Simulation summary

DFT (PBEsol) predicts that ZnB2CGe (Pmn2_1) has a unit cell volume (10 atoms) of 123.9 Å³. DFT (PBEsol) gives ZnWO4 (P2/c) a volume of the unit cell (12 atoms) of 131.6 Å³. HSEsol gives RbTl2I3 (I4/mmm) a cell volume V (12 atoms) of 523.9 Å³ and a volume per atom of 43.66 Å³. MACE-MPA-0+D3(BJ) (machine-learned potential) gives CaCe2O4 (Fd-3m) a unit cell volume of 975.6 Å³ and a number of formula units Z of 8. r²SCAN+D3(BJ) predicts that Sn3S2Te4 (P3m1) has a unit cell volume of 262.5 Å³ and a number of formula units Z of 1. r2SCAN meta-GGA gives Np4CN3 (P4/mmm) a unit cell volume of 123.2 Å³ and a number of formula units Z of 1. r2SCAN meta-GGA gives B1 lanthanum antimonide a unit cell volume of 282.7 Å³ and a number of atoms in the cell of 8. r2SCAN meta-GGA predicts that CaNi4Ga2 (P4_2/mnm) has a volume of the unit cell (Z = 2) of 196.4 Å³. r2SCAN meta-GGA gives ordered Zr0.5Ti0.5Zn (Fm-3m) a volume of the conventional unit cell of 269.1 Å³ and a number of atoms in the cell of 16. EAM (force field) predicts that Ta3Mo5 (I4/mmm) has a unit cell volume of 262.3 Å³ and a number of formula units Z of 2. r²SCAN+rVV10 gives GeSi7 (P-43m) a volume of the conventional unit cell of 162.6 Å³ and a number of formula units Z of 1. r2SCAN meta-GGA gives NiPd3S4 (P4_2/m) a unit cell volume of 267.8 Å³ and a number of formula units Z of 2. DFT (PBEsol) predicts that MgHf2Sn (P4/mmm) has a unit cell volume of 82.52 Å³, a number of formula units Z of 1 and a volume per atom of 20.63 Å³. PET-OMat-S (machine-learned potential) gives metacinnabar (mercuric sulfide) a unit cell volume of 215.8 Å³ and a number of atoms in the cell of 8. SOGGA predicts that β-beryllia has a conventional cell volume of 57.14 Å³, a number of atoms in the cell of 8 and a volume per atom of 7.143 Å³. DFT (PBEsol) predicts that In6PSb5 (Pmm2) has a unit cell volume of 395.2 Å³ and a number of formula units Z of 1. HSE06 hybrid DFT predicts that β-LiAsSe2 has a cell volume of 362.4 Å³ and a number of atoms in the cell of 16. DFT (PBEsol) gives MgCd2ZnO4 (Amm2) a unit-cell volume of 220.9 Å³ and a number of formula units Z of 2. MACE-MPA-0 (machine-learned potential) predicts that Pd2Ni4AgAuSn4 (Immm) has a unit cell volume (Z = 2) of 440.3 Å³. DFT (PBEsol) predicts that FePt2Mn (Cmmm) has a unit cell volume of 108.7 Å³ and a number of formula units Z of 2. MS1 gives La2AgSi3 (P-6m2) a unit cell volume of 134.9 Å³ and a number of formula units Z of 1. r2SCAN meta-GGA predicts that Ag3CuCl4 (Pmn2_1) has a unit-cell volume (16 atoms) of 372.3 Å³. r2SCAN meta-GGA predicts that strontium orthovanadate (R-3m) has a unit-cell volume (hexagonal axes, 39 atoms) of 548.3 Å³ and a volume per atom of 14.06 Å³. r2SCAN meta-GGA predicts that 2H-copper gallium oxide (P6_3/mmc) has a cell volume of 87.52 Å³ and a number of atoms in the cell of 8.